DFT results

Calculations on titanium tritelluride (TiTe$_3$) (space group No. 11) with HSE06 with spin-orbit coupling yield a HSE06 energy gap without minus with spin-orbit interaction of 0.00 eV and a HSE06 gap w/o SOC of 0.00 eV.